Simulation summary

MgVBO4 (space group Cmcm) by r²SCAN+U → 3d-projected electron count per V site in the occupied bands 3.1, occupied V 3d band center relative to the valence band maximum -2.12 eV, 2p-projected electron count per B site in the occupied bands 1.0, occupied B 2p band center relative to the valence band maximum -6.63 eV, 2p-projected electron count per O site in the occupied bands 5.1, occupied O 2p band center relative to the valence band maximum -4.37 eV
rhombohedral AlGaIn5P7 (space group #160) by r²SCAN → lattice parameter a 4.084 Å, unit-cell edge length c 70.21 Å, mass density 4.361 g/cm3, nearest-neighbor distance averaged over all atoms 2.468 Å
triclinic SeTe (space group #1) by r²SCAN and r²SCAN+rVV10 → ion-clamped dielectric constant 18.4, ionic permittivity 5.68, real part of the refractive index 4.29, birefringence 1.005, sub-gap reflectivity R 0.387, electronic part of the polarisability (αel) 12.3 Å³ per formula unit; vs experiment: SeTe (phase not stated): refractive index = 2.8 (film, at 550 nm)
tetragonal Fe7Mn3Ni2Pd2 (space group #99) by GGA-PBEsol (remark: doubtful) → mean Ni-site bond distance (CN = 12) 2.495 Å
cubic sodium thioantimonate by r²SCAN → ⟨q_Bader⟩(Na) 0.87 e, ⟨q_Bader⟩(Sb) 1.63 e, ⟨q_Bader⟩(S) -1.06 e
tetragonal AgTi2 (space group #139), calculated at 300 K by r²SCAN → Λ_median of heat-carrying phonons 13 nm, median heat-carrier speed 2.8 km s⁻¹, median lifetime of the phonons responsible for heat conduction 6.0 ps
Au3AgCu2 (space group P4/mmm) by HSE (remark: doubtful: it includes the strain energy of another functional's geometry) → formation energy from the elements -0.08 eV per atom
orthorhombic BiCa4S2 (space group #63) by r²SCAN+rVV10 → interstitial electron count per f.u. 0.34
tetragonal In4MnPt15 (space group #123) by r²SCAN + spin-orbit coupling → MCA constant -0.52 MJ/m³, magnetic anisotropy ΔE -1.0 meV per magnetic atom, total spin magnetisation (μ₀M_spin) 0.16 T
orthorhombic AlSe2Y3 (space group #71) by r²SCAN+rVV10 (remark: metallic, and in good metals electrons carry most of the heat) → Pugh's ductility index (B/G) 1.59, longitudinal wave speed cL 5.10 km s⁻¹, transverse elastic wave velocity vt 2.98 km s⁻¹, Debye sound velocity vD 3.31 km s⁻¹, Debye temp. 337 K, lower limit of lattice thermal conductivity 0.72 W/(m K)
SiGeS2Se2 (space group P-3m1) by LDA → mean density of states in a window of roughly ±0.2 eV centred on EF 0.200 states/eV per atom
rhombohedral Ca4Se3Te (space group #160) by r²SCAN → magnetic moment per atom 0.00 Bohr magnetons per atom
monoclinic Cd2MgO3 (space group #9) by r²SCAN → bulk modulus K 112 GPa
orthorhombic Co2RuZr3 (space group #65) by r²SCAN → Vzz(Co) -0.26 ×10²¹ V/m², electric field gradient asymmetry η at the cobalt nucleus 0.09, modulus of the cobalt nuclear quadrupole coupling e²Qq/h 2.62 MHz, frequency of the uppermost Co NQR line 0.560 MHz, Vzz(Ru) -1.35 ×10²¹ V/m², electric field gradient asymmetry η at the ruthenium nucleus 0.83
cubic BiPdSe (space group #198) by PBEsol + spin-orbit coupling → SC transition temperature (mu star = 0.10) 0.49 K, SC transition temperature (mu star = 0.16) 0.00 K
monoclinic C3Mo2Sb3Ti4 (space group #15) by r²SCAN → 5s-projected electron count per Sb site in the occupied bands 1.6, centroid of the occupied Sb 5s PDOS (EF = 0) -10.14 eV, 5p-projected electron count per Sb site in the occupied bands 3.5, centroid of the occupied Sb 5p PDOS (EF = 0) -3.88 eV
tetragonal BeCd4S5 (space group #82), substitutional lithium on the cadmium site by HSE → (+1/-1) CTL above the VBM 0.48 eV, (+1/-1) CTL below the CBM 2.12 eV
orthorhombic barium hydride by SCAN → formation energy from the elements -0.64 eV per atom; vs experiment: formation enthalpy = -0.5921 eV/atom (298 K)
trigonal BiCNY3 (space group #164) by r²SCAN → calculated band gap 0.00 eV
cubic IrMgNiTi (space group #216), 193Ir Mössbauer spectroscopy by r²SCAN → chemical isomer shift of Ir relative to iridium metal 1.69 mm/s, iridium quadrupole splitting Δ 0.00 mm/s
In4As2PSb (space group I-4), -1% biaxial strain in the (001) plane by GGA-PBEsol (remark: without LO-TO splitting) → highest optical phonon frequency at Γ 298 cm^-1
tetragonal BaCd2Cr4O16Sr (space group #115) by r²SCAN → formation energy from the elements -2.05 eV per atom
tetragonal Ca2PdPt4Sb3 (space group #115) by r²SCAN → absorptive part of the interband relative permittivity at 0.5 eV 53, absorptive part of the interband relative permittivity at 0.75 eV 30, absorptive part of the interband relative permittivity at 1 eV 20, absorptive part of the interband relative permittivity at 1.25 eV 16, absorptive part of the interband relative permittivity at 1.5 eV 17, absorptive part of the interband relative permittivity at 2 eV 13
monoclinic Cl4F2K2W (space group #12) by HSE → calculated band gap 1.74 eV
MgMnHfS4 (space group Imma) by r²SCAN → Vzz(Mg) -0.64 ×10²¹ V/m², electric field gradient asymmetry η at the magnesium nucleus 0.98, modulus of the magnesium nuclear quadrupole coupling e²Qq/h 3.09 MHz, frequency of the uppermost Mg NQR line 0.819 MHz, Vzz(Mn) 3.13 ×10²¹ V/m², electric field gradient asymmetry η at the manganese nucleus 0.11
hexagonal GeSrZn (space group #194) by r²SCAN → absorptive part of the interband relative permittivity at 0.5 eV 11, absorptive part of the interband relative permittivity at 0.75 eV 7.1, absorptive part of the interband relative permittivity at 1 eV 7.9, absorptive part of the interband relative permittivity at 1.25 eV 8.2, absorptive part of the interband relative permittivity at 1.5 eV 13, absorptive part of the interband relative permittivity at 2 eV 23
zincblende gallium phosphide (space group #216), interstitial hydrogen atom by HSE → spin magnetic moment in the +1 charge state 0 Bohr magnetons, spin magnetic moment in the -1 charge state 0 Bohr magnetons
trigonal Al2AsB2P3 (space group #156), shear strain of +3% between the [0001] and [11-20] directions by HSE → calculated lowest direct bandgap 0.978 eV, E(ε) − E(0) 2.235 meV/atom, shearing stress (τ) 1.440 GPa
Sr5MgN2Sb2 (space group I4/mmm) by HSE (remark: doubtful: the cell and its end members may not have kept one structure) → ΔE_mix vs. Pm-3m Sr3NSb and Pm-3m Mg3NSb 13.49 meV/atom
monoclinic Cl4KNaZn (space group #11) by r²SCAN+rVV10 → E above hull 16 meV/atom, cohesive energy 3.18 eV per atom, mass density 2.51 g/cm3
monoclinic Am4B3LaO10 (space group #8) by r²SCAN → local magnetic moment on La 0.03 Bohr magnetons
tetragonal MgY4Zn (space group #123) by SevenNet-0 (machine-learned potential) (remark: without LO-TO splitting) → highest optical phonon frequency at Γ 198 cm^-1